Computed values

| Crystal | Symmetry | Method | Result |
|---|---|---|---|
| iron hafnium oxide Fe2HfO4 | No. 88 | DFT (r2SCAN) | unit cell volume 294.8 Å³; number of atoms in the cell 28 |
| B1 PbSe | - | PET-OMAD-S (machine-learned potential) | unit cell volume (8 atoms) 227.5 Å³ |